First-principles data

Ag6ZnAl5 in C2/m / r²SCAN / electron occupation of the 4d subshell per silver atom: 9.8 / Ag 4d-band center vs. E_F (occupied states): -5.72 eV / electron occupation of the 3d subshell per zinc atom: 10 / Zn 3d-band center vs. E_F (occupied states): -7.90 eV / electron occupation of the 3p subshell per aluminum atom: 2.5 / Al 3p-band center vs. E_F (occupied states): -4.04 eV
TaNb3Ni2 in Amm2, No. 38, (100) in-plane biaxial strain of -2.4% / BEEF-vdW / mean atomic volume: 15.6 Å3/atom
HfPbSe3Te in P3m1, +1.6% biaxial strain in the (0001) plane / r2SCAN+D3(BJ) / minimum optical phonon frequency ω_min at the Γ point (imaginary modes negative): 17.59 cm-1
RbTl3Ce2Se6 in C2/m, No. 12 / r2SCAN+rVV10 / theoretical direct band gap: 0.36 eV / theoretical band-gap energy (incl. SOC): 0.18 eV
Sr2HfO4 in P42/ncm, No. 138 / r²SCAN / clamped-ion dielectric permittivity ε(∞): 3.76 / lowest optical phonon frequency at Γ: 44 cm-1 / maximum phonon frequency ω_max at Γ (with NAC): 822 cm-1
La2Pt in Pnma, No. 62 / r²SCAN / incompressibility: 52 GPa
Cs2BeBr4 in Pnma, No. 62 / r2SCAN+rVV10 / electric field gradient (EFG) V_zz at beryllium nuclei: 0.022 ×10²¹ V/m² / electric field gradient asymmetry η at the beryllium nucleus: 0.82 / Be quadrupolar coupling magnitude: 0.028 MHz / maximum beryllium nuclear quadrupole resonance (NQR) frequency: 0.015 MHz
Cs2KLiTe2 in Ibam, No. 72 / r2SCAN+rVV10 / average Bader volume of Cs: 43.1 Å³ / average Bader volume of K: 21.9 Å³ / average Bader volume of Li: 4.5 Å³ / average Bader volume of Te: 63.1 Å³